Calculated properties

Formula & Space group & Method & Remark & Result \\
\hline
CoK3O2 & Pnma & r2SCAN & - & unit cell volume (24 atoms) 512.9 Å³ \\
Cl2CsIn & C2/c & PET-OMat-S (machine-learned potential) & doubtful: it relaxed to a cell whose proportions differ from the given one's by over 8% & unit cell volume 651.0 Å³; number of formula units Z 4; volume per atom 40.69 Å³ \\
CHf3N4Ti2 & P-6m2 & PBEsol & - & unit cell volume 111.0 Å³; number of formula units Z 1 \\
ScCu2 & I4/mmm & PET-OMat-S (machine-learned potential) & - & unit cell volume 90.89 Å³; number of formula units Z 2 \\
cubic Li3Bi & Fm-3m & PBE & - & unit cell volume (16 atoms) 304.1 Å³ \\
Cd & Fm-3m & r2SCAN & - & unit cell volume (4 atoms) 87.24 Å³ \\
NaCaSn3GeAs4 & R3m & r²SCAN+rVV10 & - & unit cell volume (hexagonal axes, Z = 3) 740.7 Å³; volume per atom 24.69 Å³ \\
C15H10O3 & Cc & r²SCAN+rVV10 & - & unit cell volume 1054 Å³; number of formula units Z 4; volume per atom 9.410 Å³ \\
TiMoN2 & P-6m2 & PBEsol & - & unit cell volume (Z = 1) 38.59 Å³ \\
Ir4La2NbTa3 & C222 & r2SCAN & - & unit cell volume 425.2 Å³; number of formula units Z 2 \\
AsGe & Pbam & HSE06 & - & unit cell volume 655.9 Å³; number of atoms in the cell 24 \\
fcc Pd & - & r2SCAN & - & unit cell volume (4 atoms) 59.67 Å³ \\
Fe2WO6 & Fdd2 & r²SCAN+U & - & unit cell volume (72 atoms) 831.6 Å³ \\
AlB2-type B2W & - & HSE06 & - & unit cell volume (Z = 1) 26.02 Å³ \\
SiAsH & R3m & HSE06+D3 & - & unit cell volume (hexagonal axes) 160.7 Å³; number of atoms in the cell 9 \\
Ag4Br3Cl & Pm-3m & r2SCAN & - & unit cell volume 188.1 Å³; number of formula units Z 1; volume per atom 23.52 Å³ \\